DFT results

crystal, symmetry, functional, ratio of the lowest phonon gap's upper edge to its lower (1 if there is no gap) by PBEsol, zero-point energy by PBEsol [meV per atom], vibrational entropy at 298 K by PBEsol [J/(mol K)], harmonic heat capacity at 298 K by PBEsol [J/(mol K)], experimental value
B2O3, I213, "PBEsol, harmonic", 2.19, 129.0, 75.0, 63.5, "B2O3 (phase not stated): standard entropy = 53.97 J/(mol K) (298 K, crystalline), heat capacity = 62.93 J/(mol K) (298 K)"